Calculations on CsKAuP (P21/m) with r2SCAN meta-GGA (remark: doubtful) yield a static dielectric constant of 12.6. With DFT (PBEsol), we obtain for Na5BiF8 (C2/m, No. 12) (remark: doubtful: it relaxed to a cell whose proportions differ from the given one's by over 8%) a static dielectric constant of 6.0. Calculations on NaLi3(NH2)4 (I-4, No. 82) with r2SCAN meta-GGA yield a static dielectric constant of 5.4. With r2SCAN+U and HSE06, we obtain for Na2MnGeO4 (Pc, No. 7) a static dielectric constant of 5.8. Calculations on Sm3WO6(BO3) (P63) with r2SCAN meta-GGA yield a static dielectric constant of 14.6. With DFT (PBEsol), we obtain for ScBr3 (Pm-3m, No. 221) a static dielectric constant of 32.8. Calculations on MgH4O2Br2 (C2/m, No. 12) (fixed MgH4O2I2 cell) with r2SCAN+D3(BJ) yield a static dielectric constant of 6.7. Calculations on KCoP3O9 (P-6c2, No. 188) with r2SCAN+U and HSE06 yield a static dielectric constant of 5.4. With r2SCAN meta-GGA, we obtain for Li(H2SeO3)(HSeO3) (Pc, No. 7) a static dielectric constant of 7.1. Measurements on it find a static permittivity of 46 (298 K, component eps33). With r2SCAN meta-GGA, we obtain for orthorhombic SmAlO3 a static dielectric constant of 19.2. As measured, it has a static permittivity of 19. Calculations on Mg2Hf3GeO10 (Cm, No. 8) with r2SCAN meta-GGA yield a static dielectric constant of 13.7. With r2SCAN meta-GGA, we obtain for Li2PbO3 (C2/c, No. 15) a static dielectric constant of 27.6. With r2SCAN meta-GGA, we obtain for CaSn2O5 (P-1) a static dielectric constant of 14.5. With r2SCAN+U and HSE06, we obtain for ZnNi9O10 (P-1, No. 2) a static dielectric constant of 12.5. With PBE0, we obtain for CdCl2-type NiCl2 a static dielectric constant of 4.7. With r2SCAN meta-GGA, we obtain for FeAsTe (P2_1/c, No. 14) a static dielectric constant of 30.7.